Cd3Zn3S4Se2 in P3m1
functional: Stillinger-Weber (force field)
cell volume (12 atoms): 278.0 Å³

Ta2HfSi2C5 in P3m1
functional: DFT (PBEsol)
unit cell volume (Z = 1): 127.9 Å³

ZnGaGeAs3 in C2221
functional: r²SCAN+rVV10
unit cell volume: 535.9 Å³
number of atoms in the cell: 24

monoclinic MgZn4Se2STe2 in No. 8
functional: HISS+SOC
volume of the unit cell: 498.9 Å³
number of formula units Z: 2

orthorhombic Zn2PbO4 in No. 65
functional: r²SCAN-L
unit-cell volume: 178.6 Å³
number of atoms in the cell: 14

rhombohedral AgMg in No. 166
functional: LAK
cell volume V (hexagonal axes, Z = 3): 118.7 Å³
volume per atom: 19.78 Å³

hexagonal MoSeTe in No. 186
functional: PET-OMat-S+D3(BJ) (machine-learned potential)
unit-cell volume (6 atoms): 130.8 Å³

zircon-type ScPO4
functional: HSE06 hybrid DFT
cell volume V: 251.8 Å³
number of atoms in the cell: 24

cubic Co3Ga4 in No. 229
functional: r2SCAN meta-GGA
unit-cell volume (Z = 2): 181.2 Å³

hexagonal alpha-Al2S3
functional: r2SCAN meta-GGA
volume of the conventional unit cell (30 atoms): 640.8 Å³
volume per atom: 21.36 Å³

hexagonal RbMo3Te3 in No. 176
functional: r²SCAN+rVV10
unit cell volume: 386.3 Å³
number of formula units Z: 2

CaMgLaAg in F-43m
functional: r²SCAN+rVV10
unit cell volume: 450.2 Å³
number of atoms in the cell: 16
volume per atom: 28.14 Å³